CsSr2TaNb2O8S2 (P4/mmm) by PBE => calculated density 5.20 g/cm3, energy above the lowest-energy combination of other phases 58 meV/atom, atomization energy per atom 6.10 eV atom⁻¹
rock salt LaAs (Fm-3m) by BEEF-vdW => calculated density 5.89 g/cm3, density of states at the Fermi level 0.02 per eV per atom
TlAuTe (P6_3/mmc) by r2SCAN+rVV10 => calculated density 10.03 g/cm3, atomization energy per atom 3.08 eV atom⁻¹, density of states at the Fermi level 0.027 per eV per atom
SrGa2H2 (P-3m1) by r2SCAN+rVV10 => calculated density 4.94 g/cm3, energy above the lowest-energy combination of other phases -80 meV/atom, atomization energy per atom 3.07 eV atom⁻¹, density of states at the Fermi level 0.03 per eV per atom